First-principles data

Fdd2 Sr3P4(110) on I-42d CdSnP2(100)
functional: r²SCAN+rVV10
work of separation: 1.04 J/m²
shortest interfacial contact distance: 2.21 Å
interface dipole: -1.06 eV

interface between Sr and InGaP$_{2}$ (001)
functional: r²SCAN
interfacial energy per unit area (γ$_{int}$): -2.75 J/m²

Ba2Mg6AgGa [R-3m]
functional: r²SCAN
hyperbolic window width: 0.00 eV
mean interband ε″ (800–2500 nm): 37

FePtPd$_{3}$Cu$_{3}$ [Pmm2]
functional: GGA-PBEsol
DOS within ~0.2 eV of E$_{F}$: 0.581 states/eV per atom
spin polarization near the Fermi level: -18.67 %
largest local spin magnetic moment μ$_{spin}$: 3.172 Bohr magnetons

La$_{3}$Ni [Cmcm]
functional: r²SCAN
DOS at E$_{F}$: 1.28 per eV per atom

Ba$_{2}$Cu$_{2}$S$_{3}$ [C2/m]
functional: r²SCAN+rVV10 and r²SCAN
Fröhlich polaron constant α of conduction electrons: 1.11
polaronic binding energy of a conduction electron: 30 meV
polaron-renormalized electron effective mass: 0.52 m_0
Frohlich coupling strength for holes: 2.03
binding energy E$_{pol}$ of a hole polaron: 56 meV
h⁺ polaron eff. mass: 1.9 m_0

CaAgF$_{3}$ [Pnma]
functional: r²SCAN
avg. Bader vol. (Ag): 19.7 Å³
avg. Bader vol. (Ca): 11.4 Å³
avg. Bader vol. (F): 14.7 Å³

akimotoite (MgSiO$_{3}$)
functional: HSE
computed E$_{g}$: 8.19 eV
experiment: MgSiO3 (enstatite, Pbca): band gap 8.8 eV (300 K, normal-incidence specular reflectance)

Sr3CaAu4 [Im-3m]
functional: r²SCAN
ε″ (interband, 3 eV): 8.4
ε″ (interband, 5 eV): 5.2

β-HgB$_{4}$O$_{7}$
functional: r²SCAN
square root of the per-axis mean-square displacement (MSD) of Hg at 0 K: 0.035 Å
square root of the per-axis mean-square displacement (MSD) of B at 0 K: 0.048 Å
square root of the per-axis mean-square displacement (MSD) of O at 0 K: 0.049 Å

NbV2B [Cmcm]
functional: r²SCAN
shortest V–B bond length: 2.24 Å
shortest Nb–B bond length: 2.48 Å

TiHfS$_{2}$Se$_{2}$ [P$\bar{3}$m1], under 6 GPa
functional: r²SCAN+D3(BJ)
DOS within ~0.2 eV of E$_{F}$: 0.143 states/eV per atom

(010)-oriented Cs$_{3}$BC$_{7}$ surface [C222$_{1}$]
functional: r²SCAN+rVV10
surface energy γ: 0.11 J/m²

WNi3Mg2 [P4/mmm]
functional: HSE
DOS within ~0.2 eV of E$_{F}$: 0.469 states/eV per atom
G$_{VRH}$: 70.53 GPa
Young's modulus (Voigt–Reuss–Hill average): 180.2 GPa
C11: 260.8 GPa
C12: 64.22 GPa
C13: 99.47 GPa

HoYRu$_{2}$B$_{4}$ [Amm2]
functional: r²SCAN with the coupling to phonons
linear specific heat coefficient at the r2SCAN level: 7.24 mJ/(mol K²)

BeAu2SiTe4 [I-4]
functional: HSE06+D3
mean atomic volume: 26.0 Å³/atom

ScMgZrTi [P4mm]
functional: r²SCAN
main component V$_{zz}$ of the EFG tensor at Ti: -0.01 ×10²¹ V/m²

Ta$_{4}$Au [I4/m], (110) biaxial strain, ε = +2%
functional: r²SCAN
remark: without LO-TO splitting
highest phonon wavenumber at q = 0 (without LO–TO splitting): 181 1/cm

non-crystalline Ge$_{21}$As$_{18}$Te$_{47}$Se$_{14}$ (at.%)
functional: r²SCAN+rVV10
remark: a learned potential made the glass
specific heat capacity in the harmonic approximation at 100 K: 0.188 J/g·K
specific heat capacity in the harmonic approximation at 150 K: 0.217 J/g·K
specific heat capacity in the harmonic approximation at 200 K: 0.230 J/g·K
specific heat capacity in the harmonic approximation at 250 K: 0.237 J/g·K
specific heat capacity in the harmonic approximation at 300 K: 0.240 J/g·K
specific heat capacity in the harmonic approximation at 400 K: 0.245 J/g·K

(010)-oriented SrCa(CO$_{3}$)$_{2}$ surface [Pmc2$_{1}$], terminated by O over 2 O, from the bulk band edges
functional: r²SCAN
surface EA: 0.72 eV

SrICl [Pnma], gap: HSE06, wavelength: 589, thickness: 500
functional: r²SCAN+rVV10 with independent particles and HSE06's gap, where absorption reaches 1 per μm
optical absorption edge taken at α = 1 μm⁻¹: 5.58 eV

Mg2CdZnSe4 [I-4]
functional: r²SCAN
net magnetization: 0.00 Bohr magnetons per atom

Rh$_{2}$IrInB [P4/mmm]
functional: r²SCAN
mean interband ε″ (800–2500 nm): 20

Ba2MgB2S6 [C2/m], (20-1) surface, ending in S over B
functional: r²SCAN
Δz of surface S (positive away from the slab center): -0.48 Å